We ran DFT (r2SCAN) on Rb$_{4}$IrO$_{6}$ [R$\bar{3}$c] and found that its atomization energy per atom with SOC is 3.66 eV/atom.